Simulation summary

Crystal; Space group; Method; Electron effective mass m* [mₑ]
KCrS2 (potassium chromium disulfide); No. 166; r2SCAN; 0.67